DFT results

HSE06 with spin–orbit coupling run on C6H6AgBF4N4 (Pc, monoclinic), mobile electrons finished: 600 K Seebeck coefficient when doped to 1e+18 carriers per cubic centimeter = -735 μV K⁻¹, 600 K Seebeck coefficient when doped to 1e+19 carriers per cubic centimeter = -536 μV K⁻¹, 600 K Seebeck coefficient when doped to 1e+20 carriers per cubic centimeter = -338 μV K⁻¹, 600 K Seebeck coefficient when doped to 1e+21 carriers per cubic centimeter = -138 μV K⁻¹
SevenNet-l3i5 (machine-learned potential) run on BaBi2Sc2Se7 (R32, rhombohedral) finished: lowest zone-center optical phonon frequency (negative if imaginary) = -39.17 cm⁻¹
r2SCAN+U run on NaCo(SO4)F·2H2O (P21/m, monoclinic) finished: average vibrational frequency of the sodium atoms = 163 cm⁻¹, average vibrational frequency of the cobalt atoms = 210 cm⁻¹, average vibrational frequency of the hydrogen atoms = 1709 cm⁻¹, average vibrational frequency of the sulfur atoms = 674 cm⁻¹, average vibrational frequency of the oxygen atoms = 474 cm⁻¹, average vibrational frequency of the fluorine atoms = 284 cm⁻¹
r2SCAN+rVV10 run on C4H5O4NS (P-1, triclinic) finished: C44 = 10.4 GPa, C55 = 7.2 GPa, C66 = 12.3 GPa, C14 = 2.5 GPa, C15 = 1.2 GPa, C16 = 5.4 GPa
HSE06 run on Hf2MoAg (P4/mmm, tetragonal) finished: volume per atom = 19.3 A^3/atom
r2SCAN+rVV10 run on BaSrPbCl6 (P-31c, trigonal) finished: Cl quadrupolar coupling constant C_Q (absolute value) = 8.50 MHz, highest NQR transition frequency for Cl = 4.90 MHz
r2SCAN, against HSE06's band edges run on BeCN2 (I-4m2, tetragonal), Co interstitial (Co_i) finished: donor depth below E_c = 2.92 eV, E_A − E_V = 2.97 eV, deepest defect level measured from the nearest band edge = 2.09 eV
r²SCAN run on BaCa4Cu2N4 (P4/ncc) finished: √⟨u²⟩ per Cartesian component for Ba at 298 K = 0.108 angstrom, √⟨u²⟩ per Cartesian component for Ca at 298 K = 0.086 angstrom, √⟨u²⟩ per Cartesian component for Cu at 298 K = 0.088 angstrom, √⟨u²⟩ per Cartesian component for N at 298 K = 0.094 angstrom
r²SCAN run on Ti3Al2Sn (Cmmm) finished: Al-site V_zz = -2.67 ×10²¹ V/m², Al-site field-gradient asymmetry parameter = 0.03, Al quadrupolar coupling constant C_Q (absolute value) = 9.47 MHz, highest NQR transition frequency for Al = 2.84 MHz, Sn-site V_zz = -14.0 ×10²¹ V/m², Sn-site field-gradient asymmetry parameter = 0.24
r²SCAN run on Y2Pd3AuGe4 (P-4m2) finished: bandwidth of hyperbolic dispersion = 0.00 eV, mean ε2 over 800–2500 nm (interband only, no Drude term) = 27
r²SCAN run on Sc8SiAs3Te4 (R-3m, rhombohedral) finished: imaginary part of the interband dielectric function at 3 eV = 9.4, imaginary part of the interband dielectric function at 5 eV = 8.7
r2SCAN+rVV10 run on TaS3 (P21/m, monoclinic) finished: C46 = -0.2 GPa
r²SCAN run on Y3ScHf4Ag4 (Cm, monoclinic) finished: average distance from Sc to its 12 nearest neighbors = 3.187 angstrom, average distance from Y to its 12 nearest neighbors = 3.217 angstrom
r²SCAN run on Ti6IrGa5 (Immm) finished: bulk modulus B = 135 GPa
r2SCAN with spin–orbit coupling run on TiRuSi (Pnma, orthorhombic) (remark: The undoped crystal's own electrons and holes change the coefficient by 10 μV/K or more up to 10²¹ per cm³ at 300 K, up to 10²¹ at 600 K and up to 10²¹ at 900 K, and the second set's often at heavier doping and lower temperature too. Those values, of which some even have their sign reversed, hang on the overlap, and on giving electrons and holes the same relaxation time. HSE06 gives these bands no gap) finished: σ/τ at zero doping and T = 300 K = 37 ×10¹⁸ per Ω m s, σ/τ at zero doping and T = 600 K = 42 ×10¹⁸ per Ω m s, σ/τ at zero doping and T = 900 K = 50 ×10¹⁸ per Ω m s
r²SCAN run on Ag3In4O8 (R-3m, rhombohedral) finished: ΔE_f = -1.14 eV/atom